DFT results

DD-r2SCANH with spin-orbit coupling predicts that Cu₂WO₄ in Fmm2 has a DD-r²SCANH Eg(min. direct) − Eg(fundamental) of 0.07 eV.
r2SCAN linear response gives TiCl₂ in C2/c a magnon bandwidth from linear-response theory of 215 meV, a θCW (linear response) of -218 K and a magnon velocity from linear response of 10.7 km/s.
r2SCAN+U predicts that VReF₆ in R3̄ has a mass per unit volume of 5.32 g/cc.
PBEsol predicts that a 2D sheet of TaSTe (bilayer, parallel stacking, S over Ta) has an electronic DOS in a window of about ±0.2 eV centered on the Fermi energy of 0.753 states/eV per atom.
r2SCAN+rVV10 predicts that CsNa₂Sb in P3̄m1 has a V/N of 36 Å³/atom.
EAM (force field) predicts that CoCuAg₂ in Fm3̄m has a wavenumber of the lowest-lying optical phonon at the Brillouin zone centre (negative if imaginary) of 145.0 1/cm.
r2SCAN predicts that NaTiIr2 in Fm-3m has a formation energy of -0.2 eV per atom.
r2SCAN+rVV10 gives RbGeI₃ in Cc a max. thickness-shear k² of 30.6 %, a maximum e31,f of 0.66 C/m2 and a maximum energy harvesting figure of merit e31,f²/ε of 3.8 GPa.